| crystal | space group | theory | result |
|---|---|---|---|
| half-Heusler ZrNiSn | - | optB86b-vdW | conventional cell volume (Z = 4) 227.5 Å³ |
| SrGaGeH | P3m1, No. 156 | r2SCAN+rVV10 | conventional cell volume 75.56 Å³; number of atoms in the cell 4 |
| NiIn2 | I4/mmm | SevenNet-0 (machine-learned potential) | conventional cell volume 114.3 Å³; number of formula units Z 2 |
| MoAl2 | I4/mmm, No. 139 | rVV10 | conventional cell volume (6 atoms) 93.41 Å³ |
| Cs3OCl | Pnma, No. 62 | MACE-MPA-0 (machine-learned potential) | conventional cell volume 735.0 Å³; number of formula units Z 4 |
| Tl2TeO4 | I4/mmm | DFT (PBEsol) | conventional cell volume (Z = 2) 225.6 Å³ |
| Zr6CAs | R-3, No. 148 | hybrid DFT (HSE06) | conventional cell volume (hexagonal axes, 24 atoms) 483.9 Å³ |
| CuTaF6 | Fm-3m, No. 225 | DFT (r2SCAN) | conventional cell volume 546.9 Å³; number of atoms in the cell 32 |
| Ag5IO6 | R-3c, No. 167 | hybrid DFT (HSE06) | conventional cell volume (hexagonal axes) 1001 Å³; number of atoms in the cell 72 |
| Fe2Ni | I4/mmm | PET-OMat-S (machine-learned potential) | conventional cell volume 68.38 Å³; number of atoms in the cell 6; volume per atom 11.40 Å³ |
| Ti6Zn2C | Fm-3m, No. 225 | DFT (PBEsol) | conventional cell volume 530.3 Å³; number of formula units Z 4 |
| MgCdSe2 | I-42d | PBE+D3 | conventional cell volume 442.3 Å³; number of formula units Z 4; volume per atom 27.64 Å³ |